First-principles data

crystal  symmetry  case  theory  remark  result
CuRh3O6  No. 146  -  r²SCAN  -  calculated energy gap for the semiconducting spin direction 1.50 eV
Nb5Si3B(10-11) surface  No. 193  a half-occupied layer of Nb2B termination above NbSi  r²SCAN  -  specific surface energy 2.61 J m⁻²
ZrNiPt2  No. 139  -  r²SCAN  -  CIELAB lightness 76; CIELAB a* 0.00; b* -5; C* value in CIELAB color space 5
FePd6Zn5  No. 12  -  r²SCAN  -  cell volume per atom 13.9 Å^3/atom
Y5Ga2Te  No. 140  -  r²SCAN  -  mass density 5.56 g/cm³
La2GeMoO8  No. 82  +1.6% (001) biaxial strain  PBEsol  -  static ε_r 17.8
CrSnF5  No. 71  -  r2SCAN+U  -  m_e*[100] 0.59 m_0; m_e* along b 6.2 m_0; m_e* along c 27 m_0
CsAg3S2  No. 12  -  r2SCAN+SOC  The undoped crystal's own electrons and holes change the coefficient by 10 μV/K or more up to 10¹⁸ per cm³ at 600 K and up to 10¹⁹ at 900 K, and the second set's often at heavier doping and lower temperature too. Those values, of which some even have their sign reversed, hang on the gap, and on giving electrons and holes the same relaxation time. r2SCAN usually makes a gap too narrow. HSE06 gives these bands a gap of 1.31 eV  intrinsic σ/τ at 600 K 0.0050 ×10¹⁸ per Ω m s; intrinsic σ/τ at 900 K 0.090 ×10¹⁸ per Ω m s